First-principles data

crystal; theory; remark; Schottky barrier height for electrons [eV]; Schottky barrier height for holes [eV]
orthorhombic dicobalt silicide (001)/rhombohedral ferric oxide (01-12) stack; r2SCAN+rVV10 with HSE06 band edges; this method failed a lab check: a barrier's change between two metals on one substrate; 1.13; 2.32